First-principles data

Within r²SCAN shifted to the HSE06 gap, CuSc2(P2O7)2 (P21/c) is found to have a principal refractive index at 589 nm (6° from a) of 1.61, a refractive index for 589 nm light polarised parallel to the b-axis of 1.61 and a refractive index n for 589 nm light polarised almost normal to the a–b plane of 1.63. Pm-3m BaSnO3(110) on F-43m BeSe(110) was studied in r²SCAN+rVV10, where its W_sep equals 1.52 J/m², its minimum interfacial distance equals 1.52 angstrom and its interface dipole Δ equals -1.21 eV. PbZrS3 (Pnma, no. 62) was studied in r²SCAN+SOC, where its intrinsic electrical conductivity divided by the relaxation time at 900 K equals 0.00069 ×10¹⁸ per Ω m s. Within PET-OMat-S (machine-learned potential), Sr3CuAg2As3 (R32, no. 155) (under 4 GPa) is found to have a mean atomic volume of 23.2 Å^3/atom. Within DFT (r2SCAN), Cs3NaHg2F9 (P-3m1, no. 164) is found to have a magnetic moment on the mercury atom of 0.17 μ_B. K5GaSn2 (P21/m, no. 11) was studied in DFT (r2SCAN), where its Sn 5s PDOS per atom integrated over occupied states equals 1.6, its occupied Sn 5s band centre relative to the VBM equals -6.37 eV, its Sn 5p PDOS per atom integrated over occupied states equals 3.6 and its occupied Sn 5p band centre relative to the VBM equals -0.91 eV. Within DFT (r2SCAN), PtZn4 (Im-3m, no. 229) is found to have a principal component of the electric field gradient at the platinum site of 0.00 ×10²¹ V/m², a principal component of the electric field gradient at the zinc site of -16.0 ×10²¹ V/m², an EFG asymmetry parameter η at the Zn site of 0.00, a Zn NQCC (absolute value) of 47.2 MHz and a Zn NQR frequency ν_NQR (highest line) of 14.2 MHz. Within DFT (r2SCAN), MgZnO2 (R-3m, no. 166) is found to have an a of 3.001 angstrom, a cell parameter along the c axis of 14.63 angstrom, a D_calc of 5.315 g/cc, an average nearest-neighbor distance ⟨dNN⟩ of 2.107 angstrom, a min. Zn–1NN distance of 2.141 angstrom and a maximum first-shell bond length around zinc of 2.141 angstrom. WPt5 (Cmmm, no. 65) was studied in DFT (r2SCAN), where its real relative permittivity (n² − k²) at 633 nm equals 0.12 and its imaginary part of the dielectric constant at a wavelength of 633 nm equals 48. Within DFT (PBEsol), NaGeO6I (P312) (-3% biaxial strain in the (0001) plane, other dimensions held) is found to have a lowest q = 0 optical phonon frequency ν_opt (minus sign if imaginary) of 158.8 cm^-1. alpha-dizirconium oxide phosphate was studied in DFT (r2SCAN), where its frequency of the strongest IR mode equals 1019 cm^-1, its integrated IR intensity (strongest peak) equals 2217 km/mol, its total IR intensity equals 15359 km/mol and its highest polar longitudinal optical phonon frequency equals 1255 cm^-1. Within r²SCAN+D3(BJ)-ATM, Be2CdZnO4 (P3m1, no. 156) is found to have a mean atomic volume of 10.0 Å^3/atom. NaLa2(CO3)3F (P-6m2, no. 187) was studied in DFT (r2SCAN), where its shear modulus G equals 38 GPa and its E-modulus equals 101 GPa. Within r²SCAN+rVV10, P-3m1 CaI2(0001) on R-3m Al4C3(0001) is found to have a W_sep of 0.244 J/m², a minimum interfacial distance of 3.66 angstrom and an interface dipole Δ of -0.160 eV. Within r²SCAN+rVV10, Pnnm Ti2Se(100) on Fd-3m La2Hf2O7(110) (remark: this method failed a lab check: work of separation) is found to have a W_sep of 1.33 J/m². Within DFT (r2SCAN), Sr2CaGa2Ge2 (Immm) is found to have a mean atomic volume of 26.5 Å^3/atom. Within r²SCAN+rVV10, Sr2SnS4 (Pnma) is found to have a principal component of the electric field gradient at the tin site of -3.57 ×10²¹ V/m² and an EFG asymmetry parameter η at the Sn site of 0.47. Within SG4, Sb3Se4 (P63/m) is found to have a density of electronic states g(E) within roughly 0.4 eV on either side of the Fermi level of 0.432 states/eV per atom. Within DFT (r2SCAN), Zr3Mn2 (C2/c, no. 15) is found to have an average volume of zirconium atoms by Bader partitioning of 18.9 Å³ and an average volume of manganese atoms by Bader partitioning of 21.4 Å³. SrZn2Ga (R-3m, no. 166) was studied in hybrid DFT (HSE06), where its lowest q = 0 optical phonon frequency ν_opt (minus sign if imaginary) equals 16.67 cm^-1. Within r²SCAN+SOC, Rb3Bi2Br9 (P21/c, no. 14) is found to have a valence-band spin splitting of 0.00 meV, a valence-band spin-splitting strength αv of 0.00 eV Å, a spin-splitting energy ΔE (CB) of 0.00 meV and a CB spin-splitting coefficient α of 0.00 eV Å. Within DFT (r2SCAN), NiTi4O10 (I41/a, no. 88) is found to have a net spin moment of 0.00 μB/atom. Sc2RuGa (P4/mmm, no. 123) was studied in DFT (r2SCAN), where its mean imaginary part of the interband dielectric function from 800 to 2500 nm equals 16. An O self-interstitial in cubic yttrium sesquioxide (Ia-3, no. 206) was studied in PBE0, where its double donor level (+1/+2) above Ev equals 0.88 eV, its donor level (0/+1) above Ev equals 1.18 eV and its transition level (-2/0) above Ev equals 2.44 eV.